formula  space group  method  result
F6 Li2 Si1  No. 162  hybrid DFT (HSE06)  theoretical band gap 11.21 eV
LaTiTaO6  P312  PBEsol, harmonic  minimum PBEsol ω_opt at Γ (< 0 if imaginary) -15 cm^-1; PBEsol wavenumber of the highest mode at q = 0 with no LO-TO correction 743 cm^-1; PBEsol frequency of the softest cell-doubling mode (negative values denote imaginary modes) -10 cm^-1; largest imaginary phonon frequency from PBEsol (shown as negative, 0 if none) -15 cm^-1; PBEsol highest phonon frequency ω_max 751 cm^-1
Ge1 Ni1 Sr1  No. 62  DFT-PBE  mass density 5.28 g/cm³; E_hull (compound itself excluded from the hull) -31 meV atom⁻¹; cohesive energy per atom 3.88 eV per atom; Fermi-level density of states 0.58 per eV per atom
Cu2 Pt1  No. 164  DFT-PBEsol  lattice constant a 2.660 Å; cell parameter along the c axis 6.278 Å; mass density 13.91 g/cm³; mean NN distance 2.540 Å